{"formula": "HoAsS", "sg": "Pnma", "case": "temperature: 600 K", "xc": "r²SCAN", "remark": "metallic, and in good metals electrons carry most of the heat; the lattice part leaves out scattering by electrons, so may be too high", "lattice thermal conductivity (kL) [W m⁻¹ K⁻¹]": 4.1, "monoisotopic lattice thermal conductivity [W m⁻¹ K⁻¹]": 4.1, "lattice thermal conductivity κL for 100 nm grains [W m⁻¹ K⁻¹]": 3.4, "thermal diffusivity α (lattice only) [mm²/s]": 2.0, "CV/V [MJ/(m³ K)]": 2.00, "heat-capacity-weighted anharmonic linewidth (% of frequency)": 1.7}
{"formula": "AgCuAl₂S₄", "sg": "I4̄2m", "case": "temperature: 600 K", "xc": "r²SCAN", "lattice thermal conductivity (kL) [W m⁻¹ K⁻¹]": 1.6, "monoisotopic lattice thermal conductivity [W m⁻¹ K⁻¹]": 1.6, "lattice thermal conductivity κL for 100 nm grains [W m⁻¹ K⁻¹]": 1.3, "thermal diffusivity α (lattice only) [mm²/s]": 0.79, "CV/V [MJ/(m³ K)]": 2.03, "heat-capacity-weighted anharmonic linewidth (% of frequency)": 7.4}
{"formula": "Pb₂PdBr₆", "sg": "P2₁/c", "case": "temperature: 300 K", "xc": "r2SCAN+rVV10", "a-axis phonon thermal conductivity κph [W m⁻¹ K⁻¹]": 0.43, "LTC along the b-axis [W m⁻¹ K⁻¹]": 0.40, "c-axis lattice thermal conductivity [W m⁻¹ K⁻¹]": 0.40}
{"formula": "cadmium indium selenide (CdIn₂Se₄)", "sg": "P4̄2m", "case": "temperature: 600 K", "xc": "r2SCAN+rVV10", "lattice thermal conductivity (kL) [W m⁻¹ K⁻¹]": 1.9, "monoisotopic lattice thermal conductivity [W m⁻¹ K⁻¹]": 1.9, "lattice thermal conductivity κL for 100 nm grains [W m⁻¹ K⁻¹]": 1.4, "thermal diffusivity α (lattice only) [mm²/s]": 1.3, "CV/V [MJ/(m³ K)]": 1.43, "heat-capacity-weighted anharmonic linewidth (% of frequency)": 2.7}